Computed values

the cesium rubidium plutonium oxide CsRbPuO3 (space group C2/c) was studied in r2SCAN+U, where its number of 5f electrons per plutonium atom in filled states equals 4.8, its DOS-weighted average of E − E_VBM over occupied Pu 5f states equals -1.37 eV, its number of 2p electrons per oxygen atom in filled states equals 4.9 and its DOS-weighted average of E − E_VBM over occupied O 2p states equals -2.40 eV.